Computed values

intermetallic SrAg2 (Imma, #74)
functional: r2SCAN
resistivity rise at 300 K: 0.34 % per K
resistivity at 77 K: 2.2 μΩ cm
resistivity of 8nm wire along best of three axes at 300 K: 23 μΩ cm
current weighted mean free path at 300 K: 19 nm
Drude lifetime at 300 K: 23 fs
electronic thermal conductivity by Wiedemann Franz at 300 K: 72 W/(m K)

intermetallic Zn7Al (I4/mmm, #139)
functional: r2SCAN
permittivity at 633 nm (ε1): -34
permittivity at 633 nm (ε2): 4.4

intermetallic HfCu2 (P6/mmm, #191), +2.25% equibiaxial strain in (0001)
functional: HSE06
lowest optical phonon at the zone centre (negative if imaginary): 108.1 cm⁻¹

BF5V (C2/c, #15)
functional: r2SCAN+U
energy above hull: 26 meV/atom
density: 2.83 g/cm³